DFT results

* Y3C2 in P-3m1: optB86b-vdW unit cell volume (5 atoms) 102.4 Å³
* pilsenite (Bi4Te3): r2SCAN+rVV10 volume of the unit cell (hexagonal axes) 727.4 Å³, number of formula units Z 3
* tetragonal Heusler SnFeRh2: BLYP unit cell volume (Z = 2) 128.4 Å³, volume per atom 16.05 Å³
* Sn2SSe in #8: BLYP (remark: doubtful: it relaxed to a cell whose proportions differ from the given one's by over 8%) volume of the conventional unit cell 244.7 Å³, number of formula units Z 2
* K3Lu(PO4)2 in P-3m1: r2SCAN cell volume 205.0 Å³, number of formula units Z 1, volume per atom 14.64 Å³
* LiSrCu7Mn3Ge4Se16 in P1: r2SCAN cell volume V 740.5 Å³, number of formula units Z 1, volume per atom 23.14 Å³
* CdLaSi in #63: PBEsol unit cell volume (Z = 4) 288.7 Å³
* barium hexafluoroplatinate(IV) in #166: r2SCAN volume of the unit cell (hexagonal axes, 24 atoms) 352.8 Å³
* Ga3Ir4Ru2V3 in #44: r2SCAN unit cell volume (Z = 2) 330.0 Å³
* AgAl3P2Te2 in P-4m2: r2SCAN+rVV10 unit-cell volume 199.6 Å³, number of formula units Z 1, volume per atom 24.95 Å³
* SnThSrTe4 in #24: r2SCAN+rVV10 volume of the unit cell (28 atoms) 915.3 Å³
* AsSBr in P21/m: PET-OMat-S+D3(BJ) (machine-learned potential) conventional cell volume (Z = 2) 150.9 Å³
* lithium aluminum telluride in #33: r2SCAN volume of the unit cell (Z = 4) 486.2 Å³
* CoFe2Mn in #99: SevenNet-l3i5 (machine-learned potential) (remark: doubtful: it relaxed to a cell whose proportions differ from the given one's by over 8%) cell volume (Z = 1) 45.05 Å³
* AlTlRbCsS4 in #15: r2SCAN volume of the conventional unit cell 1927 Å³, number of atoms in the cell 64
* lithium nitridoborate in #12: r2SCAN+rVV10 cell volume 109.6 Å³, number of atoms in the cell 12, volume per atom 9.130 Å³
* TaKSe2 in #194: r2SCAN cell volume V (8 atoms) 181.0 Å³
* AlNi2V in #225: LAK cell volume V (Z = 4) 197.0 Å³
* ZnInAsO in #166: PBEsol volume of the conventional unit cell (hexagonal axes) 396.9 Å³, number of atoms in the cell 24
* LiCaNi4 in F-43m: r2SCAN cell volume 325.0 Å³, number of formula units Z 4
* Bi2Ni in #12: SG4 unit-cell volume 273.5 Å³, number of formula units Z 4
* Ga3In2P4As in #160: PET-OMat-S (machine-learned potential) cell volume V (hexagonal axes) 709.3 Å³, number of formula units Z 3, volume per atom 23.64 Å³
* PbMg2Ba in #123: r2SCAN unit cell volume (Z = 1) 129.3 Å³
* GaIn4As5 in #82: HSE06 volume of the unit cell 544.5 Å³, number of formula units Z 2, volume per atom 27.22 Å³